Formula  Symmetry  System  Functional  Result
Bi2AlO5  C2/c  -  r2SCAN+rVV10  volumetric mass density 7.57 g cm⁻³; energy relative to competing phases 47 meV atom⁻¹; E_coh per atom 4.77 eV atom⁻¹
Ca2LaAgF8  P4/mmm  -  r²SCAN  volumetric mass density 4.53 g cm⁻³; energy relative to competing phases 39 meV atom⁻¹; E_coh per atom 5.28 eV atom⁻¹
α-Zn3V2O8  -  O 1s level, reference: IrO2, in space group 136  r²SCAN  EB referred to the valence-band maximum (VBM) 528.33 eV; core-level shift (CLS) -1.67 eV; initial-state CLS -2.84 eV; relaxation contribution to the binding energy shift 1.16 eV
Y12Bi3VO28  C2/m  spin-paired calculation  r2SCANh  heat of formation -3.11 eV atom⁻¹
CoGaAl2  Cmcm  -  r²SCAN  volume 13.8 Å^3/atom
EuPtAs  I41md  -  r²SCAN  Eu 5d orbital occupancy per atom 1.6; Eu 4f orbital occupancy per atom 6.8; DOS-weighted average of E − EF over occupied Eu 4f states -0.29 eV; Pt 5d orbital occupancy per atom 9.0; DOS-weighted average of E − EF over occupied Pt 5d states -3.47 eV; As 4s orbital occupancy per atom 1.5
PbSnO3/LaIn0.25Sc0.75O3 heterojunction, coherently strained to (001)-oriented PbSnO3  -  -  a dielectric-dependent hybrid + SOC  valence band offset of the first layer with respect to the second layer 0.606 eV; calculated Eg(first layer) 3.003 eV; calculated Eg(second layer) 6.370 eV
wurtzite-stannite Cu2ZnGeS4  Pmn21  hole carriers  HSE06 + SOC  peak τ-scaled power factor σS²/τ at 300 K under the constraint abs(S) ≥ 100 μV K⁻¹ 4.8 ×10¹⁰ W/(m K² s)